DFT results

Sn2Ta (001) surface [Fddd] by r²SCAN → surface energy per unit area 1.1 J/m2
Mg (100) surface [I4/mmm], terminated by a half layer of Mg over Mg by r²SCAN → surface energy per unit area 0.8 J/m2; vs measured: Mg (P63/mmc): mean surface energy = 0.79 J/m²